First-principles data

formula	space group	functional	DOS within ~0.2 eV of EF [states/eV per atom]
tetragonal Tl4SbAsBi2	#82	HSE06	0.093